DFT results

| Compound | Space group | Case | Functional | Result |
|---|---|---|---|---|
| Na₃BS₃ | C2/c, no. 15 | holes | HSE06 with spin–orbit coupling | Seebeck coefficient at 900 K (doping 1e+18 per cm³) 810 μV/K; Seebeck coefficient at 900 K (doping 1e+19 per cm³) 611 μV/K; Seebeck coefficient at 900 K (doping 1e+20 per cm³) 413 μV/K; Seebeck coefficient at 900 K (doping 1e+21 per cm³) 213 μV/K |
| platinum (111) on an indium phosphide (111)B substrate | - | - | r²SCAN+rVV10 | shortest distance across 2.30 Å; interface dipole 0.763 eV |
| Sr4SnO6 | R-3c | - | r²SCAN shifted to the HSE06 gap | refractive index at 589 nm (across c) 1.89; refractive index at 589 nm (along c) 1.91 |
| Sn₄ZnAg₃Ba₂ | P4̄m2, no. 115 | - | r2SCAN | unscreened plasma energy of free electrons 4.73 eV; least unscreened plasma energy over polarisations 3.07 eV; lowest plasmon 10.98 eV; sunlight absorbed by an opaque piece 42 %; daylight through a 10 nm film 33 %; width of hyperbolic range 0.00 eV |